First-principles data

At the r²SCAN level, Lu2YFe3Al3 in R-3m, no. 166 shows an energy of formation of -0.30 eV per atom.

At the evGW0 from r2SCAN level, BaP2O6 in P1, no. 1 shows a least direct gap by evGW0 of 9.20 eV.